{"formula": "Ni2RhInB", "sg": "P4/mmm, no. 123", "xc": "r2SCAN meta-GGA", "average Bader volume of Ni [Å3]": 11.8, "average Bader volume of Rh [Å3]": 16.1, "average Bader volume of In [Å3]": 15.6, "average Bader volume of B [Å3]": 7.0}
{"formula": "TiFeO3", "sg": "Amm2, no. 38", "xc": "HISS", "lowest Γ-point phonon frequency excluding acoustic modes (imaginary reported as negative) [cm⁻¹]": 79.25}
{"formula": "NaH(100) covered by SiTe2(0001), fit 2", "xc": "r²SCAN+rVV10", "remark": "this method failed a lab check: work of separation", "work of separation [J/m2]": 0.252}
{"formula": "OsBr2Cl8", "sg": "C2/m, no. 12", "xc": "r²SCAN+rVV10", "N(EF) [per eV per atom]": 0.26}
{"formula": "HfSiO4", "case": "P hopping between interstitial positions, zircon-type, q = +5", "xc": "CCSD(T) embedded in RPA+", "remark": "r2SCAN's barrier changed by -0.31 eV from the smaller supercell to the larger, so it may not be converged in the cell's size; In r2SCAN a form with the displaced host atom further from the guest, or the host further rearranged, lies up to 0.6 eV below the lowest compact form; r2SCAN's value in the smaller cell, where this and the later corrections are taken, differs from the larger cell's by 0.31 eV; this method missed its lab check", "migration barrier along [0 0 1] [eV]": 1.49}
{"formula": "P42/nmc HfO2(001) on F-43m LiAlGe(110), fit 2", "xc": "r²SCAN+rVV10 with HSE06 band edges", "ΔEv (film relative to the substrate) [eV]": -5.36, "ΔEc (film relative to the substrate) [eV]": 0.616}
{"formula": "C5H11MnNO6", "sg": "Cc, no. 9", "xc": "r²SCAN+U+rVV10 and HSE06", "high-frequency relative permittivity": 2.34, "ionic permittivity": 2.67, "index of refraction (n)": 1.53, "optical anisotropy Δn": 0.048, "electronic zero-frequency reflectivity R(0)": 0.044, "electronic polarisability [Å³ per formula unit]": 16.3}
{"formula": "NaSn3SbTe5", "sg": "R3m, no. 160", "xc": "r²SCAN+rVV10", "n-type DOS effective mass [m_e]": 0.25, "electron effective density of states (Nc) at 300 K [per cm³]": 3.1e+18, "energy offset of the second conduction band from the first [eV]": 0.27, "mh* [m_e]": 0.38, "hole density-of-states effective mass [m_e]": 0.43, "Nv at 300 K [per cm³]": 7.1e+18}
{"formula": "Li2Mg3MnO6", "sg": "C2/m, no. 12", "xc": "HSE06 hybrid DFT", "theoretical band gap [eV]": 3.28}
{"formula": "Ca2Pt3ZnSi4", "sg": "P-4m2, no. 115", "xc": "PBEsol + SOC", "electron-phonon coupling strength": 0.53, "relative contribution of the three lowest phonon branches to λ [%]": 32, "critical temperature for superconductivity [K]": 1.2, "anisotropic superconducting transition temperature [K]": 1.2, "McMillan superconducting critical temperature [K]": 1.5, "Allen-Dynes superconducting critical temperature [K]": 1.5}
{"formula": "K2CrBr4", "sg": "P4/mmm", "xc": "r²SCAN+U+rVV10 shifted to the HSE06 gap", "refractive index n (λ → ∞)": 1.69, "high-frequency relative permittivity": 2.85, "refractive index at a wavelength of 589 nm": 1.72, "static electronic birefringence": 0.088, "birefringence Δn at 589 nm": 0.098, "νd": 33}
{"formula": "MnAl2Se2S2", "sg": "C2, no. 5", "xc": "r2SCAN meta-GGA", "elastic stiffness C44 [GPa]": 34.2, "elastic stiffness C55 [GPa]": 16.2, "elastic stiffness C66 [GPa]": 33.9, "elastic stiffness C15 [GPa]": -2.5, "elastic stiffness C25 [GPa]": -0.4, "elastic stiffness C35 [GPa]": 2.1}
{"formula": "BiScIn2S6", "sg": "P2_1/m, no. 11", "xc": "r²SCAN+rVV10", "dNN(Sc–S) [angstrom]": 2.47, "dNN(In–S) [angstrom]": 2.56, "dNN(Bi–S) [angstrom]": 2.66}
{"formula": "Cs3KMg2Cl8", "sg": "P-3m1, no. 164", "xc": "r²SCAN+rVV10", "dNN(Mg–Cl) [angstrom]": 2.28, "dNN(K–Cl) [angstrom]": 2.94, "dNN(Cs–Cl) [angstrom]": 3.28}
{"formula": "CsNa2TlI4", "sg": "P2/m, no. 10", "xc": "r²SCAN+rVV10", "electron effective mass me* along the c direction [m_e]": 0.41, "electron effective mass along [010] [m_e]": 0.56, "conduction-band effective mass along the bc-plane normal [m_e]": 1.3}
{"formula": "Li2(OH)I", "sg": "Pnma", "case": "O vacancy", "xc": "DD-RSH-CAM", "remark": "further charges may be stable", "(0/+2) transition level above the valence band [eV]": 2.41, "(0/+2) transition level below the conduction band [eV]": 4.92}